Simulation summary

formula, symmetry, method, B0 [GPa]
Zr3SiC, Pm-3m, SevenNet-l3i5 (machine-learned potential), 141
MgScZn, No. 189, r2SCAN meta-GGA, 65
AgO₁₂P₃V₂, No. 167, r²SCAN+U, 146
Ag₇AsS₆, No. 198, r2SCAN meta-GGA, 49
La4GaAl3, Pmm2, r2SCAN meta-GGA, 44
C₇H₁₃N₃, No. 2, r²SCAN+rVV10, 11
Ru3As2P10, P1, SevenNet-l3i5 (machine-learned potential), 132
Co₃Fe₁₃, No. 123, r2SCAN meta-GGA, 192
Nb₅Ta₆Ti, No. 71, r2SCAN meta-GGA, 183
As₂SY₃, No. 71, r2SCAN meta-GGA, 86
BO₆Sc₃, No. 36, r2SCAN meta-GGA, 175
AsCaMn, No. 129, rVV10, 64
Cl₃KTi, No. 1, r²SCAN+U+rVV10, 17
RbSe4, Pbcm, r²SCAN+rVV10, 17
HgC₄N₃H₅Cl₂, No. 11, r²SCAN+rVV10, 17
FeO₈P₂Te, No. 2, r²SCAN+U, 19